First-principles data

* C14H16N2S2 [P21/c]: r2SCAN+rVV10 field gradient Vzz (N) -8.82 ×10²¹ V/m², field gradient's asymmetry (N) 0.10, quadrupole coupling size (N) 4.36 MHz, highest NQR line (N) 3.38 MHz, field gradient Vzz (S) 15.9 ×10²¹ V/m², field gradient's asymmetry (S) 0.41
* GdYB8 [Cmmm]: DFT (r2SCAN) field gradient Vzz (Gd) -4.51 ×10²¹ V/m², field gradient's asymmetry (Gd) 1, quadrupole coupling size (Gd) 139 MHz, highest NQR line (Gd) 79.9 MHz, field gradient Vzz (Y) -2.21 ×10²¹ V/m², field gradient's asymmetry (Y) 0.69
* Ag$_5$Au$_4$Ga [P-1, #2]: DFT (r2SCAN) field gradient Vzz (Ga) 2.43 ×10²¹ V/m², field gradient's asymmetry (Ga) 0.52, quadrupole coupling size (Ga) 10.1 MHz, highest NQR line (Ga) 5.25 MHz
* YNiIn$_4$ [Cmcm, #63]: DFT (r2SCAN) field gradient Vzz (Y) 4.90 ×10²¹ V/m², field gradient's asymmetry (Y) 0.33, field gradient Vzz (Ni) -1.26 ×10²¹ V/m², field gradient's asymmetry (Ni) 0.77, quadrupole coupling size (Ni) 4.94 MHz, highest NQR line (Ni) 2.70 MHz
* MgGaSn$_2$ [P4/mmm, #123]: DFT (r2SCAN) field gradient Vzz (Mg) -0.04 ×10²¹ V/m², field gradient's asymmetry (Mg) 0.00, quadrupole coupling size (Mg) 0.194 MHz, highest NQR line (Mg) 0.058 MHz, field gradient Vzz (Ga) -1.12 ×10²¹ V/m², field gradient's asymmetry (Ga) 0.00
* Zr6C2ON3 [C2/m]: DFT (r2SCAN) field gradient Vzz (C) -0.21 ×10²¹ V/m², field gradient's asymmetry (C) 0.70, field gradient Vzz (O) 0.73 ×10²¹ V/m², field gradient's asymmetry (O) 0.25, quadrupole coupling size (O) 0.455 MHz, highest NQR line (O) 0.135 MHz
* NbGa$_2$ [I4$_1$/amd, #141]: DFT (r2SCAN) field gradient Vzz (Nb) 1.35 ×10²¹ V/m², field gradient's asymmetry (Nb) 0.86, quadrupole coupling size (Nb) 10.4 MHz, highest NQR line (Nb) 1.63 MHz
* La$_2$CuIn [P4/mmm, #123]: DFT (r2SCAN) field gradient Vzz (La) -0.64 ×10²¹ V/m², field gradient's asymmetry (La) 0.00, quadrupole coupling size (La) 3.18 MHz, highest NQR line (La) 0.681 MHz, field gradient Vzz (Cu) 0.73 ×10²¹ V/m², field gradient's asymmetry (Cu) 0.00
* Ni$_2$PdTe$_3$ [P2$_1$/m, #11]: r2SCAN+rVV10 field gradient Vzz (Pd) -3.66 ×10²¹ V/m², field gradient's asymmetry (Pd) 0.03, quadrupole coupling size (Pd) 58.4 MHz, highest NQR line (Pd) 17.5 MHz
* Sc$_5$P$_3$ [P6$_3$/mcm, #193]: DFT (r2SCAN) field gradient Vzz (P) 2.04 ×10²¹ V/m², field gradient's asymmetry (P) 0.17
* RhPt$_2$Zn [P4/mmm, #123]: DFT (r2SCAN) field gradient Vzz (Rh) -1.59 ×10²¹ V/m², field gradient's asymmetry (Rh) 0.00, field gradient Vzz (Zn) 0.39 ×10²¹ V/m², field gradient's asymmetry (Zn) 0.00, quadrupole coupling size (Zn) 1.15 MHz, highest NQR line (Zn) 0.345 MHz
* Fr$_2$RbH$_3$ [I4/mmm, #139]: r2SCAN+rVV10 field gradient Vzz (Fr) 2.41 ×10²¹ V/m², field gradient's asymmetry (Fr) 0.00, field gradient Vzz (Rb) -2.14 ×10²¹ V/m², field gradient's asymmetry (Rb) 0.00, quadrupole coupling size (Rb) 6.91 MHz, highest NQR line (Rb) 3.46 MHz
* YCu$_6$In$_6$ [Immm, #71]: DFT (r2SCAN) field gradient Vzz (Y) -0.93 ×10²¹ V/m², field gradient's asymmetry (Y) 0.00
* La2Sc2Ge2H [I4/mmm]: DFT (r2SCAN) field gradient Vzz (H) -0.51 ×10²¹ V/m², field gradient's asymmetry (H) 0.00, quadrupole coupling size (H) 0.035 MHz, highest NQR line (H) 0.026 MHz
* Hf$_6$PdGa$_2$ [P-62m, #189]: DFT (r2SCAN) field gradient Vzz (Pd) 20.4 ×10²¹ V/m², field gradient's asymmetry (Pd) 0.00, quadrupole coupling size (Pd) 325 MHz, highest NQR line (Pd) 97.6 MHz, field gradient Vzz (Ga) 9.84 ×10²¹ V/m², field gradient's asymmetry (Ga) 0.00
* AcTc$_2$O$_8$I [P-3m1, #164]: DFT (r2SCAN) field gradient Vzz (Ac) 23.2 ×10²¹ V/m², field gradient's asymmetry (Ac) 0.00, field gradient Vzz (Tc) 0.45 ×10²¹ V/m², field gradient's asymmetry (Tc) 0.00, quadrupole coupling size (Tc) 1.41 MHz, highest NQR line (Tc) 0.235 MHz
* Y$_2$SbS [R-3m, #166]: r2SCAN+rVV10 field gradient Vzz (S) -1.93 ×10²¹ V/m², field gradient's asymmetry (S) 0.00, quadrupole coupling size (S) 3.24 MHz, highest NQR line (S) 1.62 MHz
* Li$_4$CuNBr$_2$ [Immm, #71]: DFT (r2SCAN) field gradient Vzz (Li) -0.32 ×10²¹ V/m², field gradient's asymmetry (Li) 0.19, quadrupole coupling size (Li) 0.313 MHz, highest NQR line (Li) 0.157 MHz, field gradient Vzz (Cu) -10.4 ×10²¹ V/m², field gradient's asymmetry (Cu) 0.15
* Mg$_2$InBi [P2$_1$/m, #11]: r2SCAN+rVV10 field gradient Vzz (In) 10.7 ×10²¹ V/m², field gradient's asymmetry (In) 0.16, quadrupole coupling size (In) 199 MHz, highest NQR line (In) 33.1 MHz, field gradient Vzz (Bi) 41.8 ×10²¹ V/m², field gradient's asymmetry (Bi) 0.06
* MnC6N2H4Br2 [P21]: r2SCAN+rVV10 field gradient Vzz (Mn) -2.88 ×10²¹ V/m², field gradient's asymmetry (Mn) 0.21, quadrupole coupling size (Mn) 23.0 MHz, highest NQR line (Mn) 6.83 MHz
* MgZnGa2 [P4/mmm]: DFT (r2SCAN) field gradient Vzz (Mg) 0.04 ×10²¹ V/m², field gradient's asymmetry (Mg) 0.00, quadrupole coupling size (Mg) 0.209 MHz, highest NQR line (Mg) 0.063 MHz, field gradient Vzz (Ga) 2.38 ×10²¹ V/m², field gradient's asymmetry (Ga) 0.21
* CaLaON [R3m]: DFT (r2SCAN) field gradient Vzz (Ca) 0.57 ×10²¹ V/m², field gradient's asymmetry (Ca) 0.00, quadrupole coupling size (Ca) 0.559 MHz, highest NQR line (Ca) 0.120 MHz, field gradient Vzz (La) 3.36 ×10²¹ V/m², field gradient's asymmetry (La) 0.00
* Ca$_5$Cu$_2$ [C2/c, #15]: DFT (r2SCAN) field gradient Vzz (Cu) 1.96 ×10²¹ V/m², field gradient's asymmetry (Cu) 0.78, quadrupole coupling size (Cu) 10.4 MHz, highest NQR line (Cu) 5.71 MHz
* MgFePt$_2$ [P4/mmm, #123]: DFT (r2SCAN) field gradient Vzz (Mg) -0.83 ×10²¹ V/m², field gradient's asymmetry (Mg) 0.00, quadrupole coupling size (Mg) 3.99 MHz, highest NQR line (Mg) 1.20 MHz, field gradient Vzz (Fe) 1.82 ×10²¹ V/m², field gradient's asymmetry (Fe) 0.00